Simulation summary

Formula	Symmetry	System	Method	Result
wurtzite aluminum nitride	P6_3mc, no. 186	(0001)-plane biaxial strain: +1%	DFT-LDA	directional harmonic mean hole mass ⟨1/mh*⟩⁻¹ 0.666 m_0; ΔE vs. the undeformed cell 2.889 meV atom⁻¹; average in-plane stress (σxx + σyy)/2 (tensile > 0) 4.497 GPa
AlGe2LiSr2	Imm2, no. 44	-	r2SCAN meta-GGA	calculated band gap 0.00 eV